{"compound": "AgCrO8S2", "space_group": "C2/m, monoclinic", "method": "r2SCAN+U", "electron effective mass me* along the b direction [mₑ]": 4.8, "effective mass mn* for electrons 4° away from the a axis [mₑ]": 39}